First-principles data

wolframite-type MoMgO₄ / DFT-PBEsol / cell volume V (Z = 2) 130.4 Å³ / volume per atom 10.86 Å³